Calculated properties

* C6H14ClGdN10O7 [No. 2]: r2SCAN+rVV10 11 component of the elastic stiffness tensor in Voigt notation 33.8 GPa, 12 component of the elastic stiffness tensor in Voigt notation 15.5 GPa, 13 component of the elastic stiffness tensor in Voigt notation 10.8 GPa, 22 component of the elastic stiffness tensor in Voigt notation 67.8 GPa, 23 component of the elastic stiffness tensor in Voigt notation 14.2 GPa, 33 component of the elastic stiffness tensor in Voigt notation 42.2 GPa
* BiHgN [No. 12]: r2SCAN+rVV10 46 component of the elastic stiffness tensor in Voigt notation -2.4 GPa